Crystal; Symmetry; Method; Result
ScVRu2; P4/mmm; r2SCAN; "L* 83; a* value -1; CIE b* -1; chroma in the CIE L*a*b* colour space 2"
intermetallic AcMgPtZn2; Imm2; r2SCAN; DOS at EF 0.53 per eV per atom
C11H8FeN4O7; P-1; r²SCAN+rVV10; site-resolved magnetic moment (Fe) 3.55 μB
intermetallic TaW3; P2/m; r2SCAN; "F_vib including zero-point energy at 50 K 30 meV/atom; F_vib including zero-point energy at 100 K 27 meV/atom; F_vib including zero-point energy at 200 K 9 meV/atom; F_vib including zero-point energy at 298 K -19 meV/atom; F_vib including zero-point energy at 600 K -150 meV/atom; F_vib including zero-point energy at 1000 K -384 meV/atom"